First-principles data

## Mn2Fe5NiB4 (space group Pm, No. 6)
DFT (LDA) results
remark: doubtful; another spin order may be lower
net magnetic moment: 6.30 μB/formula unit

## Er2WO6 (space group P2/c, No. 13)
DFT-r2SCAN results
remark: 4f moments left out
net magnetic moment: 0.00 μB/formula unit